Computed values

Crystal, Symmetry, System, Functional, Remark, Result
Sc4Pt5Ag, P4/mmm, -, r²SCAN, -, imaginary dielectric function ε2 (interband only) at 3 eV 8.8; imaginary dielectric function ε2 (interband only) at 5 eV 13
InCrTe2, P-3m1, -, r2SCAN+rVV10, -, number of electrons in occupied 5s states per In atom 1.8; occupied In 5s band centre relative to EF -4.03 eV; number of electrons in occupied 5p states per In atom 1.2; number of electrons in occupied 3d states per Cr atom 4.8; occupied Cr 3d band centre relative to EF -2.46 eV; number of electrons in occupied 5s states per Te atom 1.8
Nb4CSb2P, P-3m1, on the lattice of Zr4CSb2P, LAK, -, mean density of states in a window of roughly ±0.2 eV centred on EF 0.516 states/eV per atom
LiZrPtGa(110) surface, F-43m, 11.1 Å film, r2SCAN+rVV10, -, surface energy σ 1.94 J m⁻²
AgGaSeS, I212121, -, r²SCAN, -, stiffness coefficient c11 74.7 GPa; stiffness coefficient c12 51.8 GPa; stiffness coefficient c13 51.5 GPa; stiffness coefficient c22 86.1 GPa; stiffness coefficient c23 54.3 GPa; stiffness coefficient c33 72.5 GPa
CuZrTiS4, Imma, -, r²SCAN, -, ωp 2.26 eV; root mean square (RMS) electron velocity on the Fermi surface 2.89 ×10⁵ m/s; ρ·λ 29.6 ×10⁻¹⁶ Ω m²; lowest plasma frequency ωp 2.04 eV; largest principal value of ωp 2.39 eV; best-axis ρλ 25.8 ×10⁻¹⁶ Ω m²
KNdS2, R-3m, potassium interstitial, DD-RSH-CAM, 4f levels left out, ε(+1/0) − Ev 3.81 eV; Ec − ε(+1/0) 0.06 eV
magnesium aluminate, Imma, -, r²SCAN, -, net spin moment 0.00 μB/atom
Y6Ru2In, Immm, -, r²SCAN, -, Y 4d contribution to N(EF) in states per eV per Y atom 0.86; Ru 4d contribution to N(EF) in states per eV per Ru atom 0.53; In 5s contribution to N(EF) in states per eV per In atom 0.037; In 5p contribution to N(EF) in states per eV per In atom 0.39
Y3Ru2Sn, P4/mmm, -, HSE12s+SOC, -, cell volume per atom 21.6 A^3/atom
CoRh2Pt, I-4m2, on the lattice of RuRh2Pt, HSE, -, computed bandgap 0.00 eV
C14H6F8Si, C2/c, -, r2SCAN+rVV10, -, number of electrons in occupied 3p states per Si atom 1.8; centre of gravity of the occupied Si 3p states with respect to the top of the valence band -3.70 eV; number of electrons in occupied 2p states per C atom 2.6; centre of gravity of the occupied C 2p states with respect to the top of the valence band -5.06 eV; number of electrons in occupied 1s states per H atom 0.7; centre of gravity of the occupied H 1s states with respect to the top of the valence band -5.17 eV
Sr3SnSe4, Pmm2, holes, HSE06+SOC, -, thermopower at 900 K for a doping level of 1e+18 cm⁻³ 528 μV K⁻¹; thermopower at 900 K for a doping level of 1e+19 cm⁻³ 342 μV K⁻¹; thermopower at 900 K for a doping level of 1e+20 cm⁻³ 162 μV K⁻¹
WSe2 on Cu2WS4, -, -, r2SCAN+rVV10, -, E_bind 14.46 meV/Å²; interlayer distance 3.354 Å; interface dipole -0.049 eV
Lu3Ga5O12 garnet, -, "silicon atom occupying a gallium lattice site, site 24d at 0.38 0 0.25", HSE, -, ε(+1/0) − Ev 5.18 eV; Ec − ε(+1/0) 0.03 eV
MoTeS/Mo0.75W0.25Te2 bilayer, -, -, r2SCAN+rVV10, -, E_bind 18.0 meV/Å²; interlayer distance 3.56 Å; interface dipole 0.216 eV